Task: estimate the HSE06 result for nickel(II) arsenate [#64] (temperature: 300).
Answer: relative contribution of four-phonon processes to the scattering of heat-carrying modes at 300 K, from the Boltzmann transport equation with HSE06 3.0 % and thermal-conductivity-weighted median phonon mean free path at 300 K from HSE06 BTE calculations 68.5 nm